Computed values

Compound & Symmetry & Theory & Remark & Result \\
\hline
Mg₂CdZn₅Se₈ & R3m & PBE & - & volume of the conventional unit cell (hexagonal axes) 1208 Å³; number of formula units Z 3 \\
Pb₁₅RhTe₂₄ & P1 & r2SCAN+rVV10 & - & volume of the conventional unit cell 1332 Å³; number of atoms in the cell 40; volume per atom 33.29 Å³ \\
MgPb₂SSe₂ & Cmc2₁ & PET-MAD-S 1.6 (machine-learned potential) & - & unit-cell volume 662.7 Å³; number of atoms in the cell 24 \\
Sc₂TiIr₃ & Cmmm & r2SCAN & - & unit cell volume 193.3 Å³; number of formula units Z 2 \\
Ba3Ag11 & Immm & r2SCAN & - & volume of the conventional unit cell 680.4 Å³; number of formula units Z 2 \\
ordered Ba₀.₅Ca₀.₅Te & P4/mmm & r2SCAN & - & unit cell volume 155.5 Å³; number of atoms in the cell 4 \\
CaAgAs₂ & P4/nmm & HSE06 & doubtful: it relaxed to a cell whose proportions differ from the given one's by over 8% & cell volume V 174.8 Å³; number of atoms in the cell 8; volume per atom 21.85 Å³ \\
La₃BiSn₄O₁₄ & R-3m & r2SCAN & - & unit-cell volume (hexagonal axes, 66 atoms) 918.7 Å³ \\
antifluorite Na₂Se & - & RPBE & - & conventional cell volume (Z = 4) 337.8 Å³ \\
La6YIn & P4/mmm & r2SCAN & - & unit cell volume 280.6 Å³; number of atoms in the cell 8 \\
Mn₂Fe₇ & P-31m & HSEsol & not the ground state; doubtful: the cells may be in different spin or electronic states, so their differences needn't come from the stated change & volume of the unit cell (Z = 1) 85.96 Å³ \\
Pt₆CdAl & P4/mmm & r2SCAN & - & unit cell volume 123.5 Å³; number of formula units Z 1 \\
C₈H₁₅Cl₃N₂O₄ & P2₁ & r2SCAN+rVV10 & - & cell volume 611.8 Å³; number of atoms in the cell 64; volume per atom 9.560 Å³ \\
Ti₃CrRu₄ & P4/mmm & r2SCAN & - & conventional cell volume (Z = 1) 113.5 Å³ \\
D0a TaNi₃ & - & EAM (force field) & - & volume of the conventional unit cell 95.45 Å³; number of atoms in the cell 8 \\
ZrNb3 & Immm & r2SCAN & - & unit-cell volume (8 atoms) 153.1 Å³; volume per atom 19.14 Å³ \\
UCo₂Ge₂ & C2/m & r2SCAN & - & volume of the conventional unit cell 314.0 Å³; number of atoms in the cell 20; volume per atom 15.70 Å³ \\
ScGe₂SbSeS₄ & Cm & PBEsol & - & cell volume 398.6 Å³; number of formula units Z 2; volume per atom 22.15 Å³ \\
Ba₂LaNbO₆ & R-3 & LDA & - & unit-cell volume (hexagonal axes, Z = 3) 467.6 Å³; volume per atom 15.59 Å³ \\
Hf₅NbN₆ & P-3m1 & MACE-MPA-0 (machine-learned potential) & - & unit cell volume 138.7 Å³; number of atoms in the cell 12 \\
Co₂HfSi₂ & I4/mmm & PBE & - & volume of the unit cell (10 atoms) 133.5 Å³ \\
Ca₂₆MgO₂₇ & Fm-3m & r2SCAN+rVV10 & - & volume of the unit cell (Z = 4) 2916 Å³ \\
Zr₂Pd₂LiAg & Amm2 & PBEsol & - & unit cell volume (Z = 2) 206.2 Å³; volume per atom 17.18 Å³ \\
SbS₂ & C2/m & rVV10 & - & volume of the unit cell (12 atoms) 292.0 Å³; volume per atom 24.33 Å³ \\
wurtzite SiGe & P6₃mc & PET-OMAD-S (machine-learned potential) & - & volume of the unit cell 84.76 Å³; number of formula units Z 2; volume per atom 21.19 Å³ \\
ReCr₂O₆ & P4₂/mnm & SevenNet-0 (machine-learned potential) & - & volume of the unit cell (18 atoms) 195.2 Å³; volume per atom 10.85 Å³ \\
chalcopyrite CuGaSe₂ & - & HSE06 & - & unit cell volume (Z = 4) 354.5 Å³ \\
alpha-V2O5 & Pmmn & CHGNet 0.3.0+D3(BJ) (machine-learned potential) & - & unit-cell volume (Z = 2) 177.1 Å³ \\
Cd2ZnTe3 & Imm2 & r2SCAN+rVV10 & - & cell volume (12 atoms) 387.4 Å³ \\
InAl₃N₄ & Cm & PET-OMat-S+D3(BJ) (machine-learned potential) & - & conventional cell volume 371.0 Å³; number of formula units Z 4; volume per atom 11.59 Å³ \\
Cd₂CuC₁₀N₄O₈H₁₄Cl₄ & P-1 & PBEsol+U & - & conventional cell volume (43 atoms) 519.1 Å³; volume per atom 12.07 Å³ \\
BaZnF₆ & R-3m & r2SCAN & - & unit cell volume (hexagonal axes) 337.0 Å³; number of formula units Z 3 \\